DFT results

formula & space group & system & experiment & theory & result \\
\hline
NaAsTeO6 & No. 163 & - & - & DFT (r2SCAN) & density ρ 4.78 g cm⁻³; ΔE vs. competing phases -60 meV/atom; cohesive energy 3.97 eV per atom \\
ZnIn2SnP4 & No. 121 & Sb_Sn & - & r2SCAN with HSE06 band edges & full width at half maximum of the emission band at 300 K for hole capture at charge 0 0.27 eV \\
eulytite-type Bi4Ge3O12(100) deposited on tetragonal Cu2WS4(001) & - & - & - & r2SCAN+rVV10 & work of separation (WoS) 0.26 J m⁻²; minimum atom–atom distance between film and substrate 1.94 angstrom \\
Pnma LaScO3(100) on Fd-3m Si(110) & - & - & the interface of Si with LaScO3: valence band offset 2.5 eV (in size, film, internal photoemission); the interface of Si with LaScO3 (amorphous): conduction band offset 2 eV (LaScO3's edge is the higher, film, internal photoemission and photoconductivity) & r2SCAN+rVV10 with HSE06 band edges & valence band lineup (LaScO3 measured from Si) -3.38 eV; conduction band lineup (LaScO3 measured from Si) 1.35 eV \\